Simulation summary

Task: estimate the r2SCAN meta-GGA result for Y$_{5}$Mg$_{4}$Au intermetallic (P4/mmm).
Answer: average atomic basin volume of yttrium from Bader analysis 21.9 Å³, average atomic basin volume of magnesium from Bader analysis 30.1 Å³ and average atomic basin volume of gold from Bader analysis 36.1 Å³

Task: estimate the r2SCAN+rVV10 result for C$_{21}$H$_{12}$ClN$_{3}$O (P-1).
Answer: average atomic basin volume of carbon from Bader analysis 10.4 Å³, average atomic basin volume of hydrogen from Bader analysis 6.2 Å³, average atomic basin volume of oxygen from Bader analysis 13.7 Å³, average atomic basin volume of nitrogen from Bader analysis 21.0 Å³ and average atomic basin volume of chlorine from Bader analysis 32.5 Å³

Task: estimate the r2SCAN+U result for AgCoSe$_{2}$O$_{6}$ (Pna2$_{1}$).
Answer: average atomic basin volume of silver from Bader analysis 17.3 Å³, average atomic basin volume of cobalt from Bader analysis 7.3 Å³, average atomic basin volume of selenium from Bader analysis 13.3 Å³ and average atomic basin volume of oxygen from Bader analysis 13.0 Å³

Task: estimate the r2SCAN+rVV10 result for Rb$_{2}$BaPa$_{2}$S$_{7}$ (rubidium barium protactinium sulfide) (I4/mmm).
Answer: average atomic basin volume of rubidium from Bader analysis 30.3 Å³, average atomic basin volume of barium from Bader analysis 28.5 Å³, average atomic basin volume of protactinium from Bader analysis 18.4 Å³ and average atomic basin volume of sulfur from Bader analysis 33.7 Å³

Task: estimate the r2SCAN meta-GGA result for Sc2O(TeO3)2 (C2/c).
Answer: average atomic basin volume of scandium from Bader analysis 8.8 Å³, average atomic basin volume of tellurium from Bader analysis 19.1 Å³ and average atomic basin volume of oxygen from Bader analysis 15.7 Å³

Task: estimate the r2SCAN meta-GGA result for La2Sc2Si2N (I4/mmm).
Answer: average atomic basin volume of lanthanum from Bader analysis 24.9 Å³, average atomic basin volume of scandium from Bader analysis 10.8 Å³, average atomic basin volume of silicon from Bader analysis 34.0 Å³ and average atomic basin volume of nitrogen from Bader analysis 14.3 Å³

Task: estimate the r2SCAN+rVV10 result for β-HgS (F-43m).
Answer: average atomic basin volume of mercury from Bader analysis 25.2 Å³ and average atomic basin volume of sulfur from Bader analysis 26.1 Å³

Task: estimate the r2SCAN meta-GGA result for KZnCO$_{3}$F (P-6c2).
Answer: average atomic basin volume of potassium from Bader analysis 18.2 Å³, average atomic basin volume of zinc from Bader analysis 9.7 Å³, average atomic basin volume of carbon from Bader analysis 3.5 Å³, average atomic basin volume of oxygen from Bader analysis 14.4 Å³ and average atomic basin volume of fluorine from Bader analysis 15.4 Å³